Simulation summary

sanbornite (BaSi2O5) by HSE06+D3 -> calculated min. direct gap 6.89 eV
Sc-Fe-Ga compound Sc2FeGa in P4/mmm, no. 123 by DFT-r2SCAN -> net magnetic moment μ 0.0 μB/atom
Pd-Sn-Bi compound Pd12Sn3Bi in P4/mmm, no. 123, Pd_Sn⁰ center (site 2 of 2), 32-atom cell by TM -> N(E) within ~0.4 eV of EF 0.622 states/eV per atom
GaSb1−xAsx (x = 0.378) in F-43m, no. 216, disordered solid solution by DFT-HSE06 -> L-point conduction-band edge relative to the valence-band top 1.14 eV